First-principles data

Zr₂Fe₃Ir [R-3m, no. 166]
functional: r2SCAN
total magnetic moment: 6.64 μB/formula unit

Li₈Cu₂O₅ [I4/m, no. 87]
functional: r2SCAN
total magnetic moment: 0.00 μB/formula unit

Sr₂Cr₂F₁₀·H₂O [Cmce, no. 64]
functional: r2SCAN+U
total magnetic moment: 0.00 μB/formula unit

YAu₃Ga₂ [Imma, no. 74]
functional: r2SCAN
total magnetic moment: 0.00 μB/formula unit

Cs₂MnGeF₆ [Amm2, no. 38]
functional: r2SCAN+rVV10
total magnetic moment: 0.00 μB/formula unit

FeCu₃Ni₃ [I4mm, no. 107]
functional: LDA
remark: another spin order may be lower
total magnetic moment: 3.04 μB/formula unit

NiCo₃Te₈ [C2/m, no. 12]
functional: r2SCAN+rVV10
total magnetic moment: 0.00 μB/formula unit

La₂O₃ (lanthana) [R-3c, no. 167]
functional: r2SCANh
total magnetic moment: 0.00 μB/formula unit